| Formula | Space group | Theory | Result |
|---|---|---|---|
| Ca₃Hg₂ | P4/mbm, No. 127 | r2SCAN+rVV10 | cell volume (Z = 2) 296.1 Å³ |
| Ac₂Mo₃O₁₂ | C2/c, No. 15 | r2SCAN | unit-cell volume 1108 Å³; number of atoms in the cell 68 |
| Zn2SnGeAs4 | Ama2 | r2SCAN | unit cell volume 769.7 Å³; number of atoms in the cell 32 |
| YOs | P6₃/mmc, No. 194 | r2SCAN | unit cell volume (4 atoms) 93.89 Å³ |
| Y₄AlGaSi₄ | C2/m, No. 12 | PBEsol | volume of the unit cell 397.0 Å³; number of formula units Z 2 |
| ordered ZnSe₀.₅S₀.₅ | I4̄2d, No. 122 | HSE06 | conventional cell volume (16 atoms) 343.8 Å³ |
| sodium thioarsenate | I4̄3m, No. 217 | MACE-MPA-0+D3(BJ) (machine-learned potential) | volume of the unit cell 331.9 Å³; number of formula units Z 2 |
| CuInSiSe₄ | I4̄, No. 82 | OFR2 | cell volume 343.5 Å³; number of formula units Z 2 |